vanadium oxyhydroxide (Pc)
functional: r2SCAN+U+rVV10
average volume per atom: 8 Å³ per atom

CdCuP (P6$_{3}$/mmc)
functional: DFT-PBEsol
formation energy from the elements: 0.0 eV/atom

Fe$_{3}$CrO$_{6}$ (R3)
functional: PBE+U
calculated direct band gap: 1.54 eV

inverse perovskite La$_{3}$InN, biaxially strained by -3% in the (001) plane, cell otherwise fixed
functional: DFT-r2SCAN
lowest optical phonon frequency at Γ (imaginary shown as negative): 76.65 cm^-1